Formula & Space group & Theory & Result \\
\hline
BaSrRu$_{4}$Ge$_{2}$AsP & Amm2, #38 & PBEsol+DMFT & largest long-lived d-shell local moment in the paramagnetic state 0.065 Bohr magnetons; largest equal-time local magnetic moment of any d shell 1.436 Bohr magnetons; mass enhancement m*/m 1.114 \\
SrLa$_{2}$Ga$_{6}$ & P6/mmm, #191 & r2SCAN meta-GGA & bulk elastic modulus 64 GPa \\